Computed values

We ran r2SCAN on TiFe2Pd9 (space group P4/mmm) and found that its saturation magnetization is 0.61 T and its spin polarization ratio at the Fermi level is -26 %.
We ran HSE06 on BiCmRu2O7 (space group Imma) and found that its theoretical VBM–CBM gap is 0.85 eV.
When the (101) surface of BaSr2GaO4F (space group I4/mcm) (ending in half a plane of O2F over Sr) is calculated with r2SCAN, the occupied surface-state level above the bulk VBM is 0.42 eV, the depth of empty surface states below the conduction band minimum is 0.97 eV and the directionally averaged tensile surface stress is 0.5 N/m.
We ran r2SCAN on CrRh9Pt2 (space group #123) and found that its mean Bader atomic volume of chromium is 9.6 Å³, its mean Bader atomic volume of rhodium is 14.0 Å³ and its mean Bader atomic volume of platinum is 15.7 Å³.
We ran r2SCAN on Pd8CuIn2 (space group C2/m) and found that its cell length a is 13.96 Å, its b-axis length is 4.097 Å, its lattice parameter c is 6.246 Å, its crystallographic density D_x is 11.14 g/cm3, its avg. NN distance r_NN is 2.673 Å and its β angle of the conventional unit cell is 107.2 degrees.
When CsRb2As (space group Fm-3m) is calculated with SG4, the m_h* (harmonic average over directions) is 0.775 m₀, the VRH shear modulus G is 6.82 GPa, the polycrystalline Young's modulus (Hill) is 17.46 GPa, the elastic stiffness coefficient c11 is 17.92 GPa and the elastic stiffness coefficient c12 is 10.84 GPa.
We ran r2SCAN+rVV10 on Cs2P2Se6 (space group #71) (T/K = 300) and found that its percentage ratio of third-order to harmonic forces under classical thermal sampling is 21, its % of heat-carrying phonon scattering from 4ph processes is 18 and its coherence contribution to lattice thermal conductivity in percent is 14.
We ran r2SCAN on Mg5Au4Bi (space group #123) and found that its density of states at the Fermi level with spin-orbit coupling is 0.30 per eV per atom.
We ran r2SCAN on ordered Zr0.5Ti1.5Se3 (space group #148) and found that its ratio of bulk modulus to shear modulus is 1.35, its longitudinal wave velocity is 4.61 km s⁻¹, its shear-wave speed c_s is 2.82 km s⁻¹, its average speed of sound is 3.11 km s⁻¹, its Θ_D is 331 K and its minimum lattice contribution to the thermal conductivity is 0.73 W m-1 K-1.
When RaSrSTe (space group R3m) (on the lattice of BaSrSTe) is calculated with PBEsol, the static dielectric constant κ is 12.4.
When NiAlO(AsO4) (space group #2) is calculated with r2SCAN+U, the modulus of rigidity (G) is 89 GPa and the Young's modulus is 221 GPa.
We ran r2SCAN on SrNiRhAs2 (space group P4/nmm) and found that its avg. Bader charge (Sr) is 1.38 e, its avg. Bader charge (Ni) is -0.14 e, its avg. Bader charge (Rh) is -0.33 e and its avg. Bader charge (As) is -0.46 e.
When PdPtB (space group P2/m) is calculated with r2SCAN, the bulk modulus B is 209 GPa.
When Ca4Nb2O9 (space group #14) is calculated with r2SCAN, the distance to the convex hull is 15 meV/atom, the cohesion energy is 6.35 eV per atom and the crystallographic density D_x is 4.25 g/cm3.
We ran r2SCAN on La3Ti2TaO11 (space group #26) and found that its ratio of bulk modulus to shear modulus is 2.00, its longitudinal wave velocity is 6.01 km s⁻¹, its shear-wave speed c_s is 3.29 km s⁻¹, its average speed of sound is 3.67 km s⁻¹, its Θ_D is 464 K and its minimum lattice contribution to the thermal conductivity is 1.3 W m-1 K-1.
When MnCu6Al (space group #187) is calculated with r2SCAN, the N(E_F) is 0.30 per eV per atom.
When La2WO6 (space group P212121) (at 600 K) is calculated with r2SCAN, the lattice thermal conductivity κ_L is 1.5 W m-1 K-1, the isotopically pure lattice thermal conductivity is 1.5 W m-1 K-1, the κ_lat (grain size 100 nm) is 1.3 W m-1 K-1, the thermal diffusivity of the lattice is 0.57 mm²/s, the constant-volume volumetric heat capacity ρc_v is 2.61 MJ/(m³ K) and the heat-capacity-weighted mean anharmonic linewidth relative to frequency (%) is 6.1.
When Ru2C (space group Pnnm) (on the lattice of Co2C) is calculated with HSE06, the lowest q = 0 optical phonon frequency ν_opt (minus sign if imaginary) is 143.3 1/cm.
When p-type conduction in Al2GeO4 (space group #40) is calculated with r2SCAN + spin-orbit coupling, the thermoelectric power (TEP) at 300 K with doping of 1e+18 per cubic centimetre is 696 μV K⁻¹, the thermoelectric power (TEP) at 300 K with doping of 1e+19 per cubic centimetre is 498 μV K⁻¹, the thermoelectric power (TEP) at 300 K with doping of 1e+20 per cubic centimetre is 302 μV K⁻¹ and the thermoelectric power (TEP) at 300 K with doping of 1e+21 per cubic centimetre is 121 μV K⁻¹.
We ran r2SCAN on double perovskite Ba2DySbO6 and found that its band center of the strongest IR absorption is 615 1/cm, its band strength A of the most intense IR absorption is 3083 km/mol, its combined IR intensity of all vibrational modes is 8226 km/mol and its maximum polar LO phonon wavenumber is 713 1/cm.
When Ba3V2Se3S4 (space group #173) is calculated with r2SCAN+rVV10, the bulk modulus B is 36 GPa.
We ran r2SCAN on ordered In0.8Ga0.2 (space group #125) and found that its mean Bader atomic volume of indium is 26.3 Å³ and its mean Bader atomic volume of gallium is 21.6 Å³.
We ran rVV10 on LiYCl4 (space group #12) (+2% [010] uniaxial strain, lateral dimensions fixed) and found that its strain-induced change in total energy is 1.686 meV/atom and its applied uniaxial stress (σ > 0 for tension) is 1.067 GPa.
We ran r2SCAN+rVV10 with HSE06 band edges on a V2O5(001) [P21/m]/SrSiO3(10-1) [C2/c] junction and found that its valence band offset E_v(V2O5) − E_v(SrSiO3) is -1.26 eV and its conduction band offset E_c(V2O5) − E_c(SrSiO3) is -4.89 eV.